formula, symmetry, method, DOS at the Fermi level [per eV per atom]
Sc-Mo compound Sc₃Mo₄, I4/mmm, r²SCAN, 0.83
BaLaIn4, F-43m, r²SCAN, 0.48
Ni-Sn compound Ni₅Sn₇, I4mm, r²SCAN, 0.35
Ti-Ni-Zn compound Ti₂Ni₃Zn, P4/mmm, r²SCAN, 0.87
CoTaSe2, P21/c, r²SCAN+rVV10, 0.10
CrRh6Cu, P4/mmm, r²SCAN, 1.02
Ba-Ag compound Ba₃Ag₅, Cmcm, r²SCAN, 0.45
lanthanum copper zinc germanide La₂CuZn₄Ge₃, P-4m2, r²SCAN, 0.17